{"compound": "AlCoNaH5", "space_group": "P4/nmm, tetragonal", "method": "HSE06", "computed band-gap energy [eV]": 0.90}